When RhMgRbH₆ [F4̄3m] is calculated with MACE-MPA-0 (machine-learned potential), the mean atomic volume is 11.6 Å³ per atom.
We ran DFT (r2SCAN) on RuB [I4₁md] and found that its density of states at the Fermi level is 0.61 per eV per atom.
We ran DFT (r2SCAN) on PbCa₂TeO₆ [R3] and found that its d_NN(Te–O) is 1.92 Å, its d_NN(Ca–O) is 2.30 Å and its d_NN(Pb–O) is 2.34 Å.
When ZnBa₂AsN [P2₁/m] is calculated with HSE06 + spin-orbit coupling, the S (undoped, τ ∝ 1/DOS, 900 K) is 583 μV K⁻¹.
When YGaTe2 [R-3m] is calculated with r²SCAN+rVV10, the perceptual lightness L* is 70, the colour parameter a* is 1, the CIE b* is -8 and the chroma C* is 8.
We ran r²SCAN+rVV10 on LaIrSb2 [Cmmm] and found that its E_form is -0.84 eV atom⁻¹.
When Mo₂Gd₅O₁₂ [P1] is calculated with r²SCAN+U, the valence band effective density of states N_v at 300 K is 5.3e+20 cm⁻³, the energy offset ΔE to the next same-spin valence band is 0.68 eV and the energy offset to the valence-band maximum of the other spin channel is 0.65 eV.
When CaGe₃Br₈ [R3̄m] is calculated with r²SCAN+rVV10, the m*_DOS (electrons) is 0.63 m_e, the effective DOS N_c (T = 300 K) is 1.2e+19 cm⁻³, the splitting between the lowest and second-lowest conduction bands is 0.76 eV, the hole eff. mass is 1.2 m_e, the hole density-of-states effective mass is 3.2 m_e and the valence band effective density of states N_v at 300 K is 1.4e+20 cm⁻³.
When Y3Cu2Ag4 [C2/m] is calculated with DFT (r2SCAN), the E_form is -0.23 eV atom⁻¹.
We ran DFT (r2SCAN) on Al₃PSb₂ [P3m1] (on the lattice of Ga3PSb2) (remark: without LO-TO splitting) and found that its maximum zone-center phonon frequency (no LO-TO splitting) is 440 cm⁻¹.
We ran DFT (r2SCAN) on Nb8Zn [I4/mmm] and found that its shear modulus G is 23.4 GPa, its elastic modulus (E) is 67.2 GPa, its negative ratio of transverse to axial strain is 0.43, its crystal density is 8.46 g cm⁻³, its inverse volume compressibility is 170 GPa and its A^U is 3.9.
When Er2Ni2Pb [Cmmm] is calculated with DFT (r2SCAN), the imaginary part of the interband dielectric function at 3 eV is 15 and the imaginary part of the interband dielectric function at 5 eV is 7.0.
We ran DFT (PBEsol) on Cd₄HgSSe₄ [R3m] (on the lattice of HgZn4SSe4) and found that its frequency of the lowest Γ-point optical mode (negative values denote imaginary frequencies) is -31.85 cm⁻¹.
We ran DFT (r2SCAN) on Ni₇VAs₂ [I4/mmm] and found that its d_NN(Ni–As) is 2.35 Å, its minimum Ni–Ni interatomic distance is 2.49 Å and its d_NN(V–Ni) is 2.49 Å.
When CrMgRbCl₆ [P312] is calculated with r²SCAN+U+rVV10, the J_s is 0.14 T.
We ran HSE06+D3(BJ) on NbS₂ [R3̄m] (-1.5% biaxial strain in the (0001) plane, other dimensions held) and found that its frequency of the lowest Γ-point optical mode (negative values denote imaginary frequencies) is 245.0 cm⁻¹.